First-principles data

MnPtF6 (space group R-3) by r2SCAN+rVV10 => cell volume V (hexagonal axes) 303.6 Å³, number of atoms in the cell 24